orthorhombic GeBi3O7 in #20
functional: MACE-MPA-0 (machine-learned potential)
frequency of the lowest Γ-point optical mode (negative values denote imaginary frequencies): 16.63 cm^-1